DFT results

Crystal & Symmetry & experimental value & Method & Remark & Result \\
\hline
Au3Ba4S & Pm, monoclinic & - & r2SCAN & - & E_hull 94 meV atom⁻¹; cohesive energy Ec 3.78 eV atom⁻¹; DOS(EF) 0.35 per eV per atom; band value of the electronic specific heat coefficient 6.56 mJ/(mol K²); density ρ 7.10 g/cm3; ΔHf (incl. SOC) -1.097 eV atom⁻¹ \\
Br4PuRb2 & C2/m, monoclinic & - & r²SCAN+rVV10 & - & E_hull 21 meV atom⁻¹; cohesive energy Ec 3.52 eV atom⁻¹; DOS(EF) 0.09 per eV per atom; band value of the electronic specific heat coefficient 1.54 mJ/(mol K²); density ρ 4.91 g/cm3; ΔHf (incl. SOC) -1.853 eV atom⁻¹ \\
Ir4Mg2Si4Sr & I-42m, tetragonal & - & r2SCAN & - & E_hull 59 meV atom⁻¹; cohesive energy Ec 5.55 eV atom⁻¹; DOS(EF) 0.40 per eV per atom; band value of the electronic specific heat coefficient 10.3 mJ/(mol K²); density ρ 8.59 g/cm3; ΔHf (incl. SOC) -0.774 eV atom⁻¹ \\
palladium(IV) oxide (PdO2) & P42/mnm, tetragonal & density = 7.44 g/cm³ (rutile, powder, pycnometric) & r2SCAN & - & E_hull 47 meV atom⁻¹; cohesive energy Ec 3.66 eV atom⁻¹; DOS(EF) 0.64 per eV per atom; band value of the electronic specific heat coefficient 4.50 mJ/(mol K²); density ρ 7.16 g/cm3 \\
Cu5RhZn6 & Cmmm, orthorhombic & - & r2SCAN & - & E_hull 28 meV atom⁻¹; cohesive energy Ec 2.98 eV atom⁻¹; DOS(EF) 0.31 per eV per atom; band value of the electronic specific heat coefficient 8.8 mJ/(mol K²); density ρ 8.90 g/cm3 \\
Bi2Sb6Sn3 & R-3m, rhombohedral & - & r²SCAN+rVV10 & - & E_hull 22 meV atom⁻¹; cohesive energy Ec 2.92 eV atom⁻¹; DOS(EF) 0.20 per eV per atom; band value of the electronic specific heat coefficient 5.1 mJ/(mol K²); density ρ 7.40 g/cm3; ΔHf (incl. SOC) 0.011 eV atom⁻¹ \\
NdAu2Al2 & P4/nmm & - & r2SCAN & 4f levels left out & E_hull 0.0 meV atom⁻¹; DOS(EF) 0.46 per eV per atom; band value of the electronic specific heat coefficient 5.40 mJ/(mol K²); density ρ 9.75 g/cm3; ΔHf (incl. SOC) -0.824 eV atom⁻¹ \\
Ge5Mn3Y2 & Ibam, orthorhombic & - & r2SCAN & - & E_hull 92 meV atom⁻¹; cohesive energy Ec 4.19 eV atom⁻¹; DOS(EF) 0.47 per eV per atom; band value of the electronic specific heat coefficient 11.1 mJ/(mol K²); density ρ 6.58 g/cm3 \\
Al3Mg2Pd & R-3m, rhombohedral & - & r2SCAN & - & E_hull 36 meV atom⁻¹; cohesive energy Ec 3.42 eV atom⁻¹; DOS(EF) 0.34 per eV per atom; band value of the electronic specific heat coefficient 4.86 mJ/(mol K²); density ρ 3.81 g/cm3 \\
Ir6NiRu2 & C2/m, monoclinic & - & r2SCAN & - & E_hull 30 meV atom⁻¹; cohesive energy Ec 6.67 eV atom⁻¹; DOS(EF) 0.87 per eV per atom; band value of the electronic specific heat coefficient 18.54 mJ/(mol K²); density ρ 19.05 g/cm3; ΔHf (incl. SOC) -0.017 eV atom⁻¹ \\
Au3Bi5Sb & P31m, trigonal & - & r²SCAN+rVV10 & - & E_hull 19 meV atom⁻¹; cohesive energy Ec 2.99 eV atom⁻¹; DOS(EF) 0.47 per eV per atom; band value of the electronic specific heat coefficient 9.99 mJ/(mol K²); density ρ 11.83 g/cm3; ΔHf (incl. SOC) 0.005 eV atom⁻¹ \\
In3TaTi6 & P21/m, monoclinic & - & r2SCAN & - & E_hull 23 meV atom⁻¹; cohesive energy Ec 4.51 eV atom⁻¹; DOS(EF) 0.59 per eV per atom; band value of the electronic specific heat coefficient 13.9 mJ/(mol K²); density ρ 7.30 g/cm3; ΔHf (incl. SOC) -0.188 eV atom⁻¹ \\
Au2Ge2La3 & C2/m, monoclinic & - & r2SCAN & - & E_hull 56 meV atom⁻¹; cohesive energy Ec 4.67 eV atom⁻¹; DOS(EF) 0.86 per eV per atom; band value of the electronic specific heat coefficient 14.14 mJ/(mol K²); density ρ 8.58 g/cm3; ΔHf (incl. SOC) -0.918 eV atom⁻¹ \\
GaIn2Rh2 & Immm, orthorhombic & - & r2SCAN & - & E_hull 40 meV atom⁻¹; cohesive energy Ec 4.22 eV atom⁻¹; DOS(EF) 0.37 per eV per atom; band value of the electronic specific heat coefficient 4.35 mJ/(mol K²); density ρ 9.55 g/cm3 \\
Ag3Au2Pd2 & C2/m, monoclinic & - & r2SCAN & - & E_hull 3 meV atom⁻¹; cohesive energy Ec 3.49 eV atom⁻¹; DOS(EF) 0.29 per eV per atom; band value of the electronic specific heat coefficient 4.69 mJ/(mol K²); density ρ 13.31 g/cm3; ΔHf (incl. SOC) -0.113 eV atom⁻¹ \\
LaMgSrZn & F-43m, cubic & - & r2SCAN & - & E_hull 107 meV atom⁻¹; cohesive energy Ec 2.33 eV atom⁻¹; DOS(EF) 0.72 per eV per atom; band value of the electronic specific heat coefficient 6.80 mJ/(mol K²); density ρ 4.29 g/cm3 \\
Ta2TiZr & F-43m, cubic & - & r2SCAN & - & E_hull 114 meV atom⁻¹; cohesive energy Ec 6.46 eV atom⁻¹; DOS(EF) 1.25 per eV per atom; band value of the electronic specific heat coefficient 11.76 mJ/(mol K²); density ρ 10.89 g/cm3; ΔHf (incl. SOC) 0.107 eV atom⁻¹ \\
CoRhZnAl & F-43m & - & r2SCAN & - & E_hull 86 meV atom⁻¹; cohesive energy Ec 4.33 eV atom⁻¹; DOS(EF) 0.25 per eV per atom; band value of the electronic specific heat coefficient 2.36 mJ/(mol K²); density ρ 8.36 g/cm3 \\
AuSeTe2 & C2/m, monoclinic & - & r²SCAN+rVV10 & - & E_hull 96 meV atom⁻¹; cohesive energy Ec 2.88 eV atom⁻¹; DOS(EF) 0.50 per eV per atom; band value of the electronic specific heat coefficient 4.68 mJ/(mol K²); density ρ 8.74 g/cm3; ΔHf (incl. SOC) -0.005 eV atom⁻¹ \\
NbO4Zr & P21/c, monoclinic & - & r2SCAN & - & E_hull 99 meV atom⁻¹; cohesive energy Ec 7.08 eV atom⁻¹; DOS(EF) 0.19 per eV per atom; band value of the electronic specific heat coefficient 2.64 mJ/(mol K²); density ρ 5.52 g/cm3 \\
Al5CuSc & P4/mmm, tetragonal & - & r2SCAN & - & E_hull 54 meV atom⁻¹; cohesive energy Ec 4.01 eV atom⁻¹; DOS(EF) 0.28 per eV per atom; band value of the electronic specific heat coefficient 4.55 mJ/(mol K²); density ρ 3.49 g/cm3 \\
Ag4SnP10 & R3m & - & r2SCAN & - & E_hull 5 meV atom⁻¹; cohesive energy Ec 3.31 eV atom⁻¹; DOS(EF) 0.018 per eV per atom; band value of the electronic specific heat coefficient 0.6 mJ/(mol K²); density ρ 4.71 g/cm3; ΔHf (incl. SOC) -0.074 eV atom⁻¹ \\
AuC2ZnZr4 & P-6m2, hexagonal & - & r2SCAN & - & E_hull 100 meV atom⁻¹; cohesive energy Ec 6.03 eV atom⁻¹; DOS(EF) 0.61 per eV per atom; band value of the electronic specific heat coefficient 11.44 mJ/(mol K²); density ρ 7.94 g/cm3; ΔHf (incl. SOC) -0.678 eV atom⁻¹ \\
Ru3YZr2 & P4/mmm, tetragonal & - & r2SCAN & - & E_hull 0.0 meV atom⁻¹; cohesive energy Ec 6.35 eV atom⁻¹; DOS(EF) 0.31 per eV per atom; band value of the electronic specific heat coefficient 4.32 mJ/(mol K²); density ρ 8.80 g/cm3 \\